Simulation summary

Within DFT (r2SCAN), ZrTiWSi6 in P2 is found to have a cell volume V of 131.0 Å³ and a number of atoms in the cell of 9.
Within PET-OMAD-S+D3(BJ) (machine-learned potential), W4S4Se3Te in Pm is found to have a cell volume V of 218.5 Å³ and a number of formula units Z of 1.